Calculated properties

crystal & space group & theory & remark & net moment [μB per formula unit] \\
\hline
UAu2Si2 (uranium gold silicide) & P4/nmm & PBEsol+SOC & not the ground state & 2.18 \\
Ba2CeMnO5 & Cmc21 & r²SCAN+U & - & 0.00 \\
ThHfO4 & I41/amd & r2SCAN & - & 0.00 \\
K3AgCu2F9 (potassium silver copper fluoride) & P-1 & r²SCAN+U & - & 0.00 \\
intermetallic LaMnFePb2 & I-4m2 & PBEsol+SOC & not the ground state & 6.30 \\
Rb2KAs (rubidium potassium arsenide) & Fm-3m & r²SCAN+rVV10 & - & 0.00 \\
intermetallic MgTiPt2 & P4/mmm & r2SCAN & the magnetic order is undecided & 0.00 \\
intermetallic Ni2Cu3 & C2/m & PBEsol & - & 0.23 \\
MnCr2Se4 (manganese chromium selenide) & P-1 & HSEsol & doubtful & 0.00 \\
V5O12 & P21/c & r²SCAN+U & - & 1.00 \\
TaVO4 (tantalum vanadium oxide) & Cmmm & LDA & other calculations of this phase find no net moment & 1.96 \\
Y2FeC2 & C2/m & MS-PBEl & doubtful: the cells may be in different spin or electronic states, so their differences needn't come from the stated change; other calculations of this phase find no net moment & 1.08 \\
BaFeN2 (barium iron nitride) & I-42d & r2SCAN & - & 0.00 \\
In3SbSeS2 & P3m1 & r²SCAN+rVV10 & - & 0.00 \\
Y2Hf2Mo7O28 (yttrium hafnium molybdenum oxide) & C2/c & r2SCAN & - & 0.00 \\
Ti2ZnB2 & Cmmm & r2SCAN & - & 0.00 \\